Ga7InTe3Se5 [P3m1, #156], -3% biaxial strain in the (0001) plane by GW (G₀W₀@r2SCAN) → calculated energy band gap 0.83 eV
RhBa4NBr2 [P2/m, #10] by r2SCAN+rVV10 → Vzz at the Rh nucleus 2.95 ×10²¹ V/m², Rh quadrupolar asymmetry parameter ηQ 0.09, Vzz at the N nucleus -1.38 ×10²¹ V/m², N quadrupolar asymmetry parameter ηQ 0.84, magnitude of CQ(N) 0.680 MHz, highest-frequency N NQR line 0.652 MHz
Li2PbMnI6 [R3] by r2SCAN+U+rVV10 → energy above the convex hull 37 meV per atom, mass per unit volume 5.11 g cm⁻³, ΔHf (incl. SOC) -0.946 eV/atom
GeB3 [Imma, #74], electrons in the conduction band by HSE06+SOC → largest ratio of power factor to scattering time at 300 K 9.7 ×10¹⁰ W/(m K² s), largest ratio of power factor to scattering time at 600 K 21 ×10¹⁰ W/(m K² s), largest ratio of power factor to scattering time at 900 K 31 ×10¹⁰ W/(m K² s)
molybdenum ruthenium rhodium silicide Mo2RuRh3Si2 [I4mm, #107], -1.6% uniaxial strain along [110] by r2SCAN → strain averaged over the two transverse directions 0.372 %
HfZr2 [Pnma] by r2SCAN → ρλ along the worst axis 19.6 ×10⁻¹⁶ Ω m²
niobium chromium silicide NbCrSi4 [C2/m, #12] by r2SCAN → calculated energy band gap 0.00 eV
spinel tin nitride [Fd-3m, #227], vacancy on the nitrogen sublattice by r2SCAN with HSE06 band edges → (2+/3+) triple donor level above the valence band 0.58 eV, (2+/3+) triple donor level below the conduction band 1.05 eV, (+/2+) double donor level above the valence band 0.75 eV, (+/2+) double donor level below the conduction band 0.89 eV, (0/+) donor level below the conduction band 0.01 eV
Pd(111) on a sinoite-type Si2N2O(110) substrate by r2SCAN+rVV10 (remark: this method failed its lab check) → work of separation W_sep 1.95 J m⁻², work of adhesion (limited to the metal's work of cohesion) 1.95 J m⁻², contact angle θ 88 degrees
magnesium manganese vanadium fluoride MgMnVF6 [P42nm, #102], at 300 K by r2SCAN+U → κL 7.9 W/(m K), isotope-pure lattice thermal conductivity (LTC) 7.9 W/(m K), lattice thermal conductivity at a crystallite size of 100 nm 5.9 W/(m K), lattice thermal diffusivity αL 2.7 mm²/s, heat capacity at constant volume (Cv) 2.87 MJ/(m³ K), heat-capacity-weighted anharmonic phonon linewidth as a percentage of frequency 1.8
intermetallic Ta2PtAl3 [R-3m, #166] by r2SCAN → magnitude of CQ(Al) 3.46 MHz, highest-frequency Al NQR line 1.04 MHz
copper gallium aluminum sulfide Cu2GaAlS4 [I-4, #82] by r2SCAN → electron–LO-phonon coupling constant αe 0.299, binding energy of the electron polaron 14 meV, electron effective mass including polaronic renormalisation 0.24 m_e, αh 0.607, polaron binding energy for holes 28 meV